Formula  Symmetry  Method  Remark  Result
HfSbTi  No. 62  r2SCAN meta-GGA  -  unit cell volume (Z = 4) 242.2 Å³; volume per atom 20.18 Å³
MgCd2Te3  P3m1  GGA-PBEsol  -  cell volume V 203.6 Å³; number of formula units Z 1
InNbS4  R-3m  optB88-vdW  -  unit cell volume (hexagonal axes, 18 atoms) 373.1 Å³; volume per atom 20.73 Å³
Ni2In-type Mg2Sn  -  r2SCAN+rVV10  -  volume of the conventional unit cell (Z = 2) 140.1 Å³; volume per atom 23.36 Å³
AlGaLu2O12W2  No. 147  GGA-PBEsol  -  volume of the unit cell 201.0 Å³; number of atoms in the cell 18
BaMgHgSb2  P3m1  GGA-PBE  -  volume of the conventional unit cell 165.4 Å³; number of atoms in the cell 5
NiSiZr  No. 12  r2SCAN+rVV10  -  unit cell volume (12 atoms) 177.9 Å³
Ti  P6/mmm  EAM (force field)  -  cell volume 54.32 Å³; number of atoms in the cell 3
MgNi2  Pnma  MACE-MPA-0 (machine-learned potential)  -  unit-cell volume (Z = 4) 154.2 Å³
LiNbO3-type MgO3Ti  No. 161  HISS  -  cell volume V (hexagonal axes, 30 atoms) 299.9 Å³
BiInSn  No. 107  GGA-PBEsol  -  conventional cell volume (6 atoms) 165.6 Å³; volume per atom 27.59 Å³
SSeV  No. 6  rev-vdW-DF2  -  volume of the conventional unit cell (Z = 4) 217.6 Å³
ZrGa2Si  I4/mmm  r2SCAN meta-GGA  -  volume of the conventional unit cell 133.2 Å³; number of formula units Z 2; volume per atom 16.65 Å³
AlAs2BGaInSb2  No. 6  PET-MAD-S 1.6 (machine-learned potential)  -  volume of the conventional unit cell 194.4 Å³; number of atoms in the cell 8; volume per atom 24.30 Å³
zinc-blende CdSe  F-43m  rVV10  -  unit cell volume (Z = 4) 239.7 Å³; volume per atom 29.96 Å³
GeHf3O8  No. 47  PET-MAD-S 1.6 (machine-learned potential)  -  volume of the unit cell 141.5 Å³; number of atoms in the cell 12
KLaO6Sn2  No. 123  GGA-PBEsol  -  volume of the unit cell 138.6 Å³; number of formula units Z 1; volume per atom 13.86 Å³
InSn3  No. 139  r2SCAN meta-GGA  doubtful: it relaxed to a cell whose proportions differ from the given one's by over 8%  unit cell volume (8 atoms) 213.8 Å³
CaO4W  No. 13  r2SCAN meta-GGA  -  cell volume V 152.6 Å³; number of formula units Z 2
Al2AsBi  No. 160  PET-OMat-S (machine-learned potential)  -  unit cell volume (hexagonal axes, Z = 3) 339.3 Å³; volume per atom 28.28 Å³
Pt2AgGa  P4/mmm  WC  -  cell volume V (4 atoms) 60.99 Å³
CoNiZn2  No. 123  HISS  -  unit-cell volume (4 atoms) 49.89 Å³; volume per atom 12.47 Å³
RhRu  No. 59  r2SCAN+SOC  -  volume of the conventional unit cell (Z = 2) 54.46 Å³
AgGaP2Se6  No. 5  r2SCAN+D3(BJ)  -  unit-cell volume (20 atoms) 473.1 Å³